First-principles data

| compound | symmetry | method | result |
|---|---|---|---|
| FrLiMgPo2 | I-4m2 | r²SCAN+rVV10 | mean Fr Bader volume 45.0 Å³; mean Li Bader volume 4.1 Å³; mean Mg Bader volume 8.1 Å³; mean Po Bader volume 61.6 Å³ |
| (NH4)2Cd3(SO4)3(OH)2·2H2O | No. 36 | r²SCAN+rVV10 | energy above the hull (EAH) 0.0 meV atom⁻¹; cohesion energy 3.86 eV atom⁻¹; density 3.34 g cm⁻³ |